Calculated properties

RbScCl4 [No. 63]
functional: the Bethe-Salpeter equation (on r2SCAN's bands)
total oscillator strength per unit volume of the lowest-energy bright exciton: 0.24 per nm³
energy of the lowest singlet exciton relative to the lowest triplet: 93.6 meV
BSE-calculated electron–hole binding energy of the lowest-lying spin-singlet exciton: 1.219 eV
energy offset ΔE of the lowest optically bright exciton from the lowest singlet state: 180 meV